Simulation summary

At the r2SCAN+rVV10, from the Fermi surface level, SrHf3S6 (C2/m) shows a mean plasma frequency of 3.58 eV.
According to r2SCAN+rVV10, from the Fermi surface, SnBi2Sb2 (P3m1) has a mean plasma frequency of 3.17 eV.
At the r2SCAN+rVV10, from the Fermi surface level, Nb4SiSb2 (I4/mcm) shows a mean plasma frequency of 3.12 eV.
According to r2SCAN, from the Fermi surface, Sc3Ni2Zn9 (Immm) has a mean plasma frequency of 4.09 eV.
According to r2SCAN, from the Fermi surface, Mg2HfZr2 (I4/mmm) has a mean plasma frequency of 3.86 eV.
At the r2SCAN, from the Fermi surface level, YSn (Cmcm) shows a mean plasma frequency of 3.66 eV.